r2SCAN and r2SCAN+rVV10 run on Bi5AgSe8 (No. 216) finished: static dielectric constant = 24.8
r2SCAN+rVV10 run on Si2N2O (110) (Cmc2_1) covered by PdF4 (010) (Fdd2) finished: shortest distance across = 1.64 Å
r²SCAN run on Sc6Mg2N(111) surface (No. 225), 20.9 Å film finished: density of states within about 0.2 eV of the Fermi level = 0.984 states/eV per atom
r²SCAN run on Cr3KS5 (No. 12), at 600 K finished: median speed (heat carriers along the worst direction) = 1.6 km/s, median lifetime (heat carriers along the worst direction) = 8.3 ps
MS-PBEl run on Fe4YAs2(100) surface (No. 136), 10.7 Å film finished: magnetic moment = 1.08 μB per atom
r²SCAN run on Cu2NiZr3 (No. 65) finished: quadrupole coupling size (Cu) = 1.45 MHz, highest NQR line (Cu) = 0.731 MHz
r²SCAN run on Mn7Pd9 (I4/mmm), (101) surface, ending in 2 Pd over 2 Mn finished: work function = 4.16 eV
r2SCAN+rVV10 run on MoO3 (100) (Pnma) covered by Ta4N5 (100) (I4/m) (remark: this method failed a lab check: work of separation) finished: work of separation = 2.65 J/m²
r2SCAN+rVV10 run on SrCu2GeSe4 (Ama2) finished: largest acousto-optic figure of merit for longitudinal sound = 36.39 10⁻¹⁵ s³/kg, largest Brillouin figure n⁷p²/ρv = 1506.7 10⁻⁹ m² s/kg, change of the mean refractive index with pressure = 8.26 10⁻³ per GPa, largest stress-optic coefficient = 28.8 per TPa
PBEsol run on Ti6PtIn (Pm-3) finished: Poisson's ratio (Hill average) = 0.312, longitudinal speed of sound in a polycrystal = 5.431 km/s, transverse speed of sound in a polycrystal = 2.841 km/s, elastic Debye temperature = 373.1 K
HSE06 run on PdCeAsO (No. 129) finished: calculated band gap = 0.00 eV
r²SCAN run on Ga2ZnSc3(12-34) surface (No. 164) finished: work function = 3.59 eV
r2SCAN+rVV10 run on C10H14LiN5O3 (P-1) finished: electron mass (at 4° from [101]) = 20 m_e
r2SCAN+rVV10 run on C2H6N10 (No. 2) finished: electron mass (at 6° from c) = 5.2 m_e, electron mass (at 25° from [110]) = 9.5 m_e, electron mass (at 16° from [1−10]) = 19 m_e
PET-OMat-S+D3(BJ) (machine-learned potential) run on Ga2Al5P7 (R3m) finished: lowest optical phonon at the zone centre (negative if imaginary) = 50.10 cm⁻¹, mean lattice thermal conductivity at 300 K = 45.79 W/(m K), lattice thermal conductivity across the c axis at 300 K = 53.85 W/(m K), lattice thermal conductivity along the c axis at 300 K = 29.67 W/(m K), mean lattice thermal conductivity at 300 K with a single isotope of each element = 46.71 W/(m K)
r²SCAN run on Ir2ZrSc2 (No. 164) finished: plasma frequency = 4.35 eV, rms Fermi velocity = 5.27 ×10⁵ m/s, resistivity times mean free path = 14.1 ×10⁻¹⁶ Ω m², lowest plasma frequency = 4.31 eV, highest plasma frequency = 4.41 eV, resistivity times mean free path along best axis = 13.7 ×10⁻¹⁶ Ω m²
r²SCAN run on BaMgPdZn2 (Imm2) finished: interband ε2 (3 eV) = 6.6, interband ε2 (5 eV) = 2.8
r²SCAN run on Hg2Nd (No. 191) finished: elastic constant (C11) = 137 GPa, elastic constant (C12) = 56.4 GPa, elastic constant (C13) = 46.6 GPa, elastic constant (C33) = 65.6 GPa, elastic constant (C44) = 26.0 GPa
PBEsol run on BiNaSTe (No. 160) finished: lowest optical phonon at the zone centre (negative if imaginary) = 80.00 cm⁻¹
r²SCAN run on ZnFe3Mn2 (No. 123) finished: shear modulus = 58.6 GPa, Young's modulus = 151 GPa, Poisson ratio = 0.29, density = 7.38 g/cm³, hydrostatic bulk modulus = 120 GPa, universal anisotropy index = 5.0
r2SCAN+U shifted to the HSE06 gap run on MnBe2F6 (No. 15) finished: refractive index at long wavelengths = 1.38, electronic permittivity = 1.90, refractive index at 589 nm = 1.38, birefringence at long wavelengths = 0.006, birefringence at 589 nm = 0.006, Abbe number = 110
HSE06 run on K3B6O10Br (No. 160) finished: calculated band gap = 6.64 eV
r²SCAN run on Cu2BS3 (No. 9), at 300 K (remark: metallic, and in good metals electrons carry most of the heat; the lattice part leaves out scattering by electrons, so may be too high) finished: lattice thermal conductivity = 9.6 W/(m K), isotopically pure lattice thermal conductivity = 9.7 W/(m K), lattice thermal conductivity in 100 nm grains = 4.1 W/(m K), lattice thermal diffusivity = 4.3 mm²/s, isochoric heat capacity = 2.26 MJ/(m³ K), heat capacity weighted anharmonic linewidth percent of frequency = 1.7
r2SCAN+rVV10 run on Sn2SrAs2 (No. 166) finished: interband ε2 (3 eV) = 26, interband ε2 (5 eV) = 6.1